DFT results

## AmZnFrTe₃ (space group Cmcm)
r²SCAN+rVV10 results
electrons per atom (filled shells, Zn 3d): 10
band centre from the Fermi level (filled shells, Zn 3d): -7.06 eV
electrons per atom (filled shells, Am 6d): 2.1
electrons per atom (filled shells, Am 5f): 6.6
band centre from the Fermi level (filled shells, Am 5f): -0.72 eV
electrons per atom (filled shells, Te 5s): 1.7

## SnCu₂Te₄ (space group I-42m)
r²SCAN+rVV10 results
electrons per atom (filled shells, Cu 3d): 9.7
band centre from the Fermi level (filled shells, Cu 3d): -2.73 eV
electrons per atom (filled shells, Sn 5s): 1.4
band centre from the Fermi level (filled shells, Sn 5s): -7.86 eV
electrons per atom (filled shells, Sn 5p): 2.3
electrons per atom (filled shells, Te 5s): 1.8

## SnS (space group P4/m)
r²SCAN+rVV10 results
electrons per atom (filled shells, Sn 5s): 1.8
band centre from the valence band top (filled shells, Sn 5s): -5.75 eV
electrons per atom (filled shells, Sn 5p): 1.8
electrons per atom (filled shells, S 3p): 4.6
band centre from the valence band top (filled shells, S 3p): -3.07 eV

## KRbSiTeS₂ (space group C2/m)
r²SCAN+rVV10 results
electrons per atom (filled shells, Rb 4p): 6.0
band centre from the valence band top (filled shells, Rb 4p): -10.51 eV
electrons per atom (filled shells, K 3p): 6.0
band centre from the valence band top (filled shells, K 3p): -13.44 eV
electrons per atom (filled shells, Si 3p): 2.3
electrons per atom (filled shells, Te 5s): 1.8

## BiZnMg₆ (space group Amm2)
r²SCAN results
electrons per atom (filled shells, Zn 3d): 10
band centre from the Fermi level (filled shells, Zn 3d): -7.43 eV
electrons per atom (filled shells, Bi 6s): 1.9
band centre from the Fermi level (filled shells, Bi 6s): -11.55 eV
electrons per atom (filled shells, Bi 6p): 4.6
band centre from the Fermi level (filled shells, Bi 6p): -3.44 eV

## Pd₁₂Ba₂Si₇ (space group P-6)
r²SCAN results
electrons per atom (filled shells, Ba 5p): 5.9
band centre from the Fermi level (filled shells, Ba 5p): -13.03 eV
electrons per atom (filled shells, Pd 4d): 9.3
band centre from the Fermi level (filled shells, Pd 4d): -3.65 eV
electrons per atom (filled shells, Si 3p): 2.9
band centre from the Fermi level (filled shells, Si 3p): -3.75 eV

## Al₃La₃Ge₂ (space group Cmcm)
r²SCAN results
electrons per atom (filled shells, Ge 4s): 1.2
band centre from the Fermi level (filled shells, Ge 4s): -9.05 eV
electrons per atom (filled shells, Ge 4p): 2.9
band centre from the Fermi level (filled shells, Ge 4p): -2.84 eV

## Sn₃Pd₄Ca₄ (space group C2/c)
r²SCAN results
electrons per atom (filled shells, Pd 4d): 9.5
band centre from the Fermi level (filled shells, Pd 4d): -3.12 eV
electrons per atom (filled shells, Sn 5s): 1.5
band centre from the Fermi level (filled shells, Sn 5s): -7.62 eV
electrons per atom (filled shells, Sn 5p): 3.5
band centre from the Fermi level (filled shells, Sn 5p): -2.42 eV

## BiAu₅Ba₆ (space group Immm)
r²SCAN results
electrons per atom (filled shells, Ba 5p): 6.0
band centre from the Fermi level (filled shells, Ba 5p): -14.34 eV
electrons per atom (filled shells, Au 5d): 9.9
band centre from the Fermi level (filled shells, Au 5d): -4.44 eV
electrons per atom (filled shells, Bi 6s): 1.9
band centre from the Fermi level (filled shells, Bi 6s): -10.38 eV

## Mo₆ZrRb₈O₂₄ (space group C2/m)
r²SCAN results
electrons per atom (filled shells, Rb 4p): 6.0
band centre from the valence band top (filled shells, Rb 4p): -8.18 eV
electrons per atom (filled shells, Zr 4d): 1.7
band centre from the valence band top (filled shells, Zr 4d): -3.09 eV
electrons per atom (filled shells, Mo 4d): 3.5
band centre from the valence band top (filled shells, Mo 4d): -3.20 eV

## NpPb₂RbCl₈ (space group P2/m)
r²SCAN+U results
electrons per atom (filled shells, Rb 4p): 6.0
band centre from the valence band top (filled shells, Rb 4p): -10.08 eV
electrons per atom (filled shells, Pb 6s): 2.0
band centre from the valence band top (filled shells, Pb 6s): -7.28 eV
electrons per atom (filled shells, Pb 6p): 1.2
electrons per atom (filled shells, Np 6d): 1.6

## Pd3AuGa2 (space group Ibam)
r²SCAN results
electrons per atom (filled shells, Pd 4d): 9.3
band centre from the Fermi level (filled shells, Pd 4d): -2.84 eV
electrons per atom (filled shells, Au 5d): 9.6
band centre from the Fermi level (filled shells, Au 5d): -4.92 eV
electrons per atom (filled shells, Ga 4s): 1.2
band centre from the Fermi level (filled shells, Ga 4s): -6.69 eV

## MnBiTlBr₆ (space group P-31c)
r²SCAN+U+rVV10 results
electrons per atom (filled shells, Mn 3d): 5.2
band centre from the valence band top (filled shells, Mn 3d): -3.26 eV
electrons per atom (filled shells, Br 4p): 5.4
band centre from the valence band top (filled shells, Br 4p): -1.94 eV

## Ga₃InSr₄ (space group Pmm2)
r²SCAN results
electrons per atom (filled shells, In 5s): 1.4
band centre from the Fermi level (filled shells, In 5s): -5.19 eV
electrons per atom (filled shells, In 5p): 2.8
band centre from the Fermi level (filled shells, In 5p): -1.32 eV
electrons per atom (filled shells, Ga 4s): 1.4
band centre from the Fermi level (filled shells, Ga 4s): -5.81 eV

## NbPd5Pt6 (space group Immm)
r²SCAN results
electrons per atom (filled shells, Nb 4d): 3.9
band centre from the Fermi level (filled shells, Nb 4d): -3.65 eV
electrons per atom (filled shells, Pd 4d): 9.2
band centre from the Fermi level (filled shells, Pd 4d): -2.82 eV
electrons per atom (filled shells, Pt 5d): 8.9
band centre from the Fermi level (filled shells, Pt 5d): -3.31 eV

## Co₅FeSc₂B₂ (space group P4/mbm)
r²SCAN results
electrons per atom (filled shells, Sc 3d): 2.0
band centre from the Fermi level (filled shells, Sc 3d): -2.50 eV
electrons per atom (filled shells, Fe 3d): 6.5
band centre from the Fermi level (filled shells, Fe 3d): -3.31 eV
electrons per atom (filled shells, Co 3d): 7.9
band centre from the Fermi level (filled shells, Co 3d): -2.13 eV